We ran r2SCAN meta-GGA on GeC2O6 (C2, monoclinic) and found that its cell volume (18 atoms) is 160.5 Å³.